r2SCAN+U and HSE06 gives Ba₂YWO₆ (C2/m, monoclinic) an ωLO,max of 748 cm⁻¹.